DFT results

Zr₁₀ON₁₀ [R3m] | GGA-PBEsol | unit-cell volume (hexagonal axes, Z = 3) 744.7 Å³